r2SCAN+rVV10 with HSE06 band edges run on Bi(011̄2) contact to 1L HfSe₂ (remark: this method failed a lab check: a barrier's change between two contacts, against spectra) finished: barrier height ΦBn = 0.232 eV, barrier height ΦBp = 0.904 eV
r2SCAN with HSE06 band edges run on CoSn₂/InAlAs₂(001) Schottky junction (remark: this method failed its lab check) finished: barrier height ΦBn = 0.62 eV, barrier height ΦBp = 0.74 eV
r2SCAN+rVV10 with HSE06 band edges run on Fm-3m TiN(100) on P42/mnm FeF2(110) (remark: this method failed a lab check: a barrier's change between two metals on one substrate) finished: barrier height ΦBn = 2.16 eV, barrier height ΦBp = 1.55 eV
r2SCAN+rVV10 with HSE06 band edges run on Ir(100) deposited on SnO(001) (remark: this method failed a lab check: a barrier's change between two metals on one substrate) finished: barrier height ΦBn = 0.23 eV, barrier height ΦBp = 0.01 eV
r2SCAN+rVV10 with HSE06 band edges run on interface between Ir(001) and ilmenite-type MgTiO₃(0001) finished: barrier height ΦBn = 2.84 eV
r2SCAN+rVV10 with HSE06 band edges run on FePt(001) deposited on Bi₂TeO₆(010) (remark: this method failed a lab check: a barrier's change between two metals on one substrate) finished: barrier height ΦBn = 0.415 eV, barrier height ΦBp = 2.55 eV
r2SCAN with HSE06 band edges run on NbAl₃/CdS(0001) Schottky junction (remark: this method failed its lab check) finished: barrier height ΦBn = -0.05 eV, barrier height ΦBp = 2.21 eV
r2SCAN+rVV10 with HSE06 band edges run on interface between Co(0001) and wurtzite-type BeO(101̄0) finished: barrier height ΦBn = 5.25 eV
r2SCAN+rVV10 with HSE06 band edges run on NiMnSb(110) deposited on GaSb(110) (remark: this method failed a lab check: a barrier's change between two metals on one substrate) finished: barrier height ΦBn = 0.42 eV, barrier height ΦBp = 0.20 eV
r2SCAN with HSE06 band edges run on NbSn₂/4H-SiC(0001) Schottky junction (remark: this method failed its lab check) finished: barrier height ΦBn = 0.63 eV, barrier height ΦBp = 2.50 eV
r2SCAN+rVV10 with HSE06 band edges run on Cr₂AlC(0001) deposited on LuTaO₄(010) (remark: this method failed a lab check: a barrier's change between two metals on one substrate) finished: barrier height ΦBn = 1.25 eV, barrier height ΦBp = 4.46 eV
r2SCAN+rVV10 with HSE06 band edges run on In(101) deposited on Rb₂PtCl₆(111) (remark: this method failed a lab check: a barrier's change between two metals on one substrate) finished: barrier height ΦBn = 0.576 eV, barrier height ΦBp = 2.44 eV